DFT results

Within r2SCAN, InLa14Sc (space group P4/mmm) is found to have an average net Bader charge per La atom of 0.10 e, an average net Bader charge per Sc atom of 0.16 e and an average net Bader charge per In atom of -1.62 e.
KZn3(CO3)4 (space group R32) was studied in HSE06, where its calculated VBM–CBM gap equals 0.00 eV.
Within PBEsol, AsCa2Cu2P (space group P-6m2) (+1.6% [1-100] uniaxial strain) is found to have a lowest optical phonon frequency at Γ (imaginary shown as negative) of 90.25 cm^-1.
Within r²SCAN+U+rVV10, Cl2Cs2I4Mo (space group P-1) is found to have a net magnetization of 0.068 T.
Ti2Ni4GaAl (space group P4/mmm) was studied in r2SCAN, where its calculated VBM–CBM gap equals 0.00 eV.
Ba3F2In2O5 (space group I4/mmm) was studied in r2SCAN, where its electron effective mass m* equals 0.36 m_e.
GaInTe3 (space group Cc) was studied in r²SCAN+rVV10, where its Pugh's ductility index (B/G) equals 1.79, its longitudinal wave speed cL equals 2.94 km/s, its shear-wave speed cs equals 1.67 km/s, its vm equals 1.85 km/s, its Debye temperature (ΘD) equals 171 K and its lower limit of lattice thermal conductivity equals 0.34 W/mK.
BaCaSi2Zn2 (space group P-3m1) (in the BaCaZn2Ge2 lattice) was studied in AM05, where its N(E) within ~0.2 eV of EF equals 0.189 states/eV per atom.
the α-Ga2O3(11-20) surface (10.0 Å thick) was studied in PBEsol, where its surface ionization energy equals 7.18 eV.
Br3Cl3Zr2 (space group P-62m) (at a temperature of 300 K) was studied in r²SCAN+rVV10, where its intragranular κ_lat along the a axis (grain size 100 nm) equals 0.43 W/mK, its lattice contribution to the thermal conductivity along b within one grain of size 100 nm equals 0.43 W/mK and its c-axis lattice thermal conductivity of a single 100 nm grain equals 4.5 W/mK.
Gd2O7Si2 (space group C2/m) was studied in MACE-MPA-0 (machine-learned potential), where its lowest optical phonon frequency at Γ (imaginary shown as negative) equals 71.39 cm^-1.
BiIn2GaS6 (space group P21/m) was studied in r²SCAN+rVV10, where its G-modulus equals 24.5 GPa, its E equals 61.7 GPa, its Poisson's coefficient ν equals 0.26, its density equals 4.99 g/cm3, its bulk modulus equals 41.3 GPa and its universal elastic anisotropy (AU) equals 0.53.
Within r²SCAN+rVV10 with HSE06 band edges, LiF(100) grown on Na4OI2(001) is found to have a valence-band edge of the film above that of the substrate of -4.44 eV and a conduction-band edge of the film above that of the substrate of 3.68 eV.
BiGePd6Sr2 (space group C2/m) was studied in r2SCAN, where its ε2^inter(0.5 eV) equals 63, its ε2^inter(0.75 eV) equals 30, its ε2^inter(1 eV) equals 21, its ε2^inter(1.25 eV) equals 19, its ε2^inter(1.5 eV) equals 20 and its ε2^inter(2 eV) equals 16.
Within r2SCAN, InS6Y3 (space group Pnnm) (at a temperature of 300 K) is found to have an intragranular κ_lat along the a axis (grain size 100 nm) of 0.91 W/mK, a lattice contribution to the thermal conductivity along b within one grain of size 100 nm of 0.96 W/mK and a c-axis lattice thermal conductivity of a single 100 nm grain of 2.3 W/mK.
CrLiO7P2 (space group P21) (at a temperature of 600 K) was studied in r²SCAN+U, where its size of cubic forces relative to harmonic forces in per cent for classical thermal motion equals 19, its Γ_4ph as a percentage of Γ_total for heat-carrying phonons equals 24 and its coherence contribution to lattice thermal conductivity in percent equals 23.